First-principles data

## TiGaF6 (R-3)
r2SCAN results
total spin moment: 1.00 μB per formula unit

## Ta4TiNbFe2 (P4/mmm)
LDA results
remark: another spin order may be lower
total spin moment: 0.53 μB per formula unit

## hexagonal N2SSc3 (P63/mmc)
r²SCAN+rVV10 results
total spin moment: 0.00 μB per formula unit

## monoclinic FeGe2O6V (C2/c)
r2SCAN results
total spin moment: 0.00 μB per formula unit

## triclinic Co2CuO8P2 (P-1)
r²SCAN+U results
remark: the magnetic order is undecided
total spin moment: 0.00 μB per formula unit

## TlSe-type InKS2
r²SCAN+rVV10 results
total spin moment: 0.00 μB per formula unit

## hexagonal N40Si8Ta27WZn (P-6m2)
r2SCAN results
total spin moment: 0.00 μB per formula unit

## As2TeSe2 (P21/c)
r²SCAN+D4 results
total spin moment: 0.00 μB per formula unit

## hexagonal CaNaSb (P63/mmc)
r²SCAN+rVV10 results
total spin moment: 0.00 μB per formula unit

## orthorhombic NiZr2 (Cmcm)
r2SCAN results
total spin moment: 0.00 μB per formula unit

## hexagonal F3Mo (P-62c)
r2SCAN results
total spin moment: 0.00 μB per formula unit

## triclinic AgCa2CuF8 (P-1)
r2SCAN results
total spin moment: 0.00 μB per formula unit

## tetragonal CaO6V3 (P42/nmc)
r2SCAN results
total spin moment: 5.0 μB per formula unit

## Lu2ScSiC (Cmcm)
r2SCAN results
total spin moment: 0.00 μB per formula unit

## hexagonal InYbZn (P63/mmc)
r2SCAN results
total spin moment: 0.00 μB per formula unit

## orthorhombic Ir2Ta (Cmcm)
r2SCAN results
remark: the magnetic order is undecided
total spin moment: 0.2 μB per formula unit